According to DFT (r2SCAN), Sc4TaRu5 (P4/mmm) has a wavelength (dip in reflectance) of 510 nm and a reflectance (dip in reflectance) of 44 %.
According to r2SCAN+U+rVV10, RbMoBr3Cl3 (Cm) has an electrons per atom (filled shells, Rb 4p) of 6.0, a band centre from the valence band top (filled shells, Rb 4p) of -9.14 eV, an electrons per atom (filled shells, Mo 4d) of 4.5, an electrons per atom (filled shells, Br 4p) of 5.3, a band centre from the valence band top (filled shells, Br 4p) of -1.50 eV and an electrons per atom (filled shells, Cl 3p) of 5.4.